First-principles data

Calculations on tetragonal Sr₂BaGa [P4mm, No. 99] with DFT-PBEsol yield a conventional cell volume of 165.0 Å³ and a number of formula units Z of 1.
With DFT (r2SCAN), we obtain for cubic MgSc₂Al [Fm3̄m, No. 225] a volume of the conventional unit cell (16 atoms) of 332.8 Å³.
Calculations on AlMo [I41/amd] with SCAN+rVV10 yield a unit cell volume (Z = 4) of 118.3 Å³ and a volume per atom of 14.79 Å³.
Calculations on La2AlZn [Cmmm] with DFT (r2SCAN) yield a unit-cell volume of 216.7 Å³ and a number of formula units Z of 2.